Calculated properties

Formula; Space group; Theory; Remark; Result
vacancy-ordered double perovskite Cs2SnCl6; Fm-3m; PBEsol; -; unit cell volume (36 atoms) 1107 Å³
tetragonal AlGaPAs; #119; GFN1-xTB (tight binding); -; "unit cell volume 284.7 Å³; number of atoms in the cell 16"
tetragonal Y12InAl7; #140; r²SCAN; -; "unit cell volume 2146 Å³; number of formula units Z 4"
Sr2NiTeO6; Fm-3m; r²SCAN+U; -; "unit cell volume 496.4 Å³; number of atoms in the cell 40"
rhombohedral CsBiS2; #160; r²SCAN; -; "unit cell volume (hexagonal axes, 12 atoms) 369.4 Å³; volume per atom 30.79 Å³"
tetragonal CrRu5Si4; #123; PBEsol; not the ground state; "unit cell volume (10 atoms) 124.0 Å³; volume per atom 12.40 Å³"
monoclinic Cu2MgSnSTe3; #8; r²SCAN; -; "unit cell volume (16 atoms) 437.4 Å³; volume per atom 27.34 Å³"
trigonal CsSbF6; #156; PBE0; -; unit cell volume (8 atoms) 188.9 Å³